DFT results

Formula  Symmetry  Method  Spectral position of the reflectivity minimum [nm]  R at the reflectance dip [%]
Y4ZnIn  P4/mmm  r²SCAN  440  46
Al2 Cu2 Y1  I4/mmm  r²SCAN  400  44
Bi1 In3 Te2  I4/mmm  r2SCAN+rVV10  530  55